Calculated properties

Ag2Al2SeS3 [C2]; DFT-r2SCAN (remark: signs depend on the cell's orientation); electro-optic coefficient r63: 1.02 pm/V; electro-optic coefficient r22: 0.16 pm/V